Computed values

BaMg2AuZn (I4mm) by PBEsol -> volume of the conventional unit cell 247.2 Å³, number of atoms in the cell 10, volume per atom 24.72 Å³
TaBS4 (I222) by r2SCAN+rVV10 -> volume of the conventional unit cell (Z = 2) 280.7 Å³
V3Cr7W2 (Immm) by r2SCAN -> volume of the conventional unit cell (Z = 2) 301.4 Å³
Nb2S (P4/nmm) by PBEsol -> volume of the conventional unit cell (Z = 2) 98.94 Å³
TiRhZnIn (F-43m) by r2SCAN -> volume of the conventional unit cell (16 atoms) 253.0 Å³
Pr2Co2SiC (Immm) by PBE -> volume of the conventional unit cell 217.6 Å³, number of formula units Z 2
MoVS3Se (P3m1) by LDA (remark: doubtful) -> volume of the conventional unit cell 101.0 Å³, number of atoms in the cell 6
Mo3Pt5 (Pmm2) by r2SCAN -> volume of the conventional unit cell (Z = 1) 122.6 Å³
Sn2PbCdSe4 (Cmmm) by N12 -> volume of the conventional unit cell (16 atoms) 419.0 Å³
KDy(CO3)2 (C2/c) by r2SCAN -> volume of the conventional unit cell 518.0 Å³, number of formula units Z 4
PbBiNi2O6 (R3) by r2SCAN+U -> volume of the conventional unit cell (hexagonal axes) 361.2 Å³, number of atoms in the cell 30, volume per atom 12.04 Å³
Yb3SnO (Pm-3m) by PBEsol -> volume of the conventional unit cell 101.1 Å³, number of formula units Z 1, volume per atom 20.22 Å³